Computed values

formula  space group  method  result
V$_2$O$_5$  #84  r2SCAN+D4  volume of the conventional unit cell (Z = 2) 157.1 Å³; volume per atom 11.22 Å³
TaNbS$_5$  #5  DFT (r2SCAN)  volume of the unit cell 624.8 Å³; number of atoms in the cell 28; volume per atom 22.31 Å³